First-principles data

According to r²SCAN, InAu8Ag2 (C2/m) has an absorptive part of the interband relative permittivity at 0.5 eV of 97, an absorptive part of the interband relative permittivity at 0.75 eV of 65, an absorptive part of the interband relative permittivity at 1 eV of 34, an absorptive part of the interband relative permittivity at 1.25 eV of 18, an absorptive part of the interband relative permittivity at 1.5 eV of 12 and an absorptive part of the interband relative permittivity at 2 eV of 5.4.

At the r²SCAN level, a gallium-for-aluminum substitution (Ga_Al) in AlCu6Ti (Pmm2) (site fraction 1/4) shows a N(E) within ~0.4 eV of E_F of 0.434 states/eV per atom.